Calculations on SnPb3Se2Te2 (C2/m) with PBEsol yield a cell volume V (Z = 2) of 483.8 Å³ and a volume per atom of 30.24 Å³.
With r2SCAN, we obtain for LiCuGa$_{2}$ intermetallic (Fm$\bar{3}$m, #225) a cell volume V (16 atoms) of 218.9 Å³.
With Stillinger-Weber (force field), we obtain for Zn$_{3}$HgS$_{3}$Te (Pmm2, #25) a cell volume V (8 atoms) of 184.6 Å³.
Calculations on YRhSi (P4/nmm) with r2SCAN yield a cell volume V (6 atoms) of 112.6 Å³.
Calculations on NaNi$_{2}$Ga intermetallic (P6$_{3}$/mmc, #194) with PBEsol yield a cell volume V (8 atoms) of 144.8 Å³.
Calculations on Na2DyCl5 (P21/c) with r2SCAN+rVV10 yield a cell volume V (32 atoms) of 854.7 Å³.
With PET-OMat-S (machine-learned potential), we obtain for antifluorite potassium hexabromorhenate(IV) (remark: not the ground state) a cell volume V of 1210 Å³, a number of formula units Z of 4 and a volume per atom of 33.60 Å³.
Calculations on ThCr2Si2-type BaPd2As2 (I4/mmm) with HSE06+D3 yield a cell volume V (Z = 2) of 196.9 Å³ and a volume per atom of 19.69 Å³.
Calculations on cristobalite-type germanium oxide (P4$_{1}$2$_{1}$2, #92) with r2SCAN+D3(BJ)-ATM yield a cell volume V of 171.7 Å³ and a number of formula units Z of 4.
Calculations on Pb6Cu2Sn2Se9 (R-3m) with r2SCAN yield a cell volume V (hexagonal axes) of 1527 Å³ and a number of formula units Z of 3.
Calculations on TaNiCo intermetallic (P6$_{3}$/mmc, #194) with HSE06 yield a cell volume V of 75.41 Å³ and a number of formula units Z of 2.
Calculations on CaPdBi intermetallic (Pnma, #62) with r2SCAN+rVV10 yield a cell volume V of 285.2 Å³ and a number of formula units Z of 4.
With PET-MAD-S 1.6 (machine-learned potential), we obtain for Cd$_{2}$Pb$_{2}$AsP$_{2}$Sb (C2, #5) a cell volume V of 477.1 Å³ and a number of atoms in the cell of 16.
With r2SCAN, we obtain for (NF$_{3}$)(CF$_{4}$) (Cm, #8) a cell volume V of 265.1 Å³ and a number of atoms in the cell of 18.
With PBE, we obtain for the palladium nickel germanide PdNiGe$_{2}$ (Pmn2$_{1}$, #31) a cell volume V of 123.3 Å³ and a number of atoms in the cell of 8.
With r2SCAN+U, we obtain for NiCr3P6Te2O24 (P1) a cell volume V of 450.0 Å³ and a number of atoms in the cell of 36.
With r2SCANh, we obtain for BaTi5O11 (P21/c) a cell volume V of 800.4 Å³ and a number of formula units Z of 4.
Calculations on the calcium lanthanum tin carbide CaLa$_{2}$SnC (P4/mmm, #123) with HSE12s yield a cell volume V of 137.4 Å³ and a number of formula units Z of 1.
With PET-OMat-S (machine-learned potential), we obtain for HgSb$_{2}$S$_{2}$Cl$_{2}$ (C2/m, #12) (remark: doubtful: it relaxed to a cell whose proportions differ from the given one's by over 8%) a cell volume V (Z = 2) of 433.0 Å³.
Calculations on Mg$_{2}$In$_{2}$SeS$_{4}$ (P$\bar{3}$m1, #164) with r2SCAN+rVV10 yield a cell volume V (Z = 1) of 205.8 Å³ and a volume per atom of 22.87 Å³.
With r2SCAN, we obtain for K$_{5}$Li$_{4}$Au intermetallic (P$\bar{3}$m1, #164) a cell volume V (Z = 1) of 435.3 Å³ and a volume per atom of 43.53 Å³.
Calculations on Sc$_{5}$SbTe$_{4}$ (R$\bar{3}$m, #166) with r2SCAN+rVV10 yield a cell volume V (hexagonal axes) of 759.3 Å³ and a number of atoms in the cell of 30.
With r2SCAN, we obtain for IrPtSn$_{2}$ intermetallic (Pmma, #51) a cell volume V (8 atoms) of 159.0 Å³.
With r2SCAN, we obtain for Sr2In3N2 (I4/mmm) a cell volume V (14 atoms) of 339.4 Å³.
With HSE06, we obtain for HfTaO$_{3}$N (P2$_{1}$, #4) a cell volume V (Z = 2) of 129.2 Å³ and a volume per atom of 10.77 Å³.
Calculations on Lu$_{2}$RuNi$_{3}$ intermetallic (R$\bar{3}$m, #166) with PBEsol yield a cell volume V (hexagonal axes, 18 atoms) of 265.4 Å³.
Calculations on the hafnium titanium nitride Hf$_{7}$Ti$_{4}$N$_{12}$ (R$\bar{3}$m, #166) with r2SCAN yield a cell volume V (hexagonal axes, 69 atoms) of 792.8 Å³.
With r2SCAN, we obtain for ordered Sn$_{0.5}$Ge$_{0.5}$Te (P4/mmm, #123) a cell volume V of 117.9 Å³ and a number of atoms in the cell of 4.
Calculations on Sr4Ti3O10 (I4/mmm) with rigid-ion Morse (force field) yield a cell volume V of 436.0 Å³ and a number of formula units Z of 2.
Calculations on SrGeCl$_{6}$ (R$\bar{3}$m, #166) with SOGGA (remark: doubtful: it relaxed to a cell whose proportions differ from the given one's by over 8%) yield a cell volume V (hexagonal axes) of 715.7 Å³ and a number of formula units Z of 3.
With rev-vdW-DF2, we obtain for the calcium bismuth nitride CaBiN (Pmmn, #59) a cell volume V (Z = 2) of 132.1 Å³.
Calculations on the calcium nickel sulfide CaNi$_{4}$S$_{8}$ (R$\bar{3}$m, #166) with r2SCAN yield a cell volume V (hexagonal axes, 39 atoms) of 765.9 Å³ and a volume per atom of 19.64 Å³.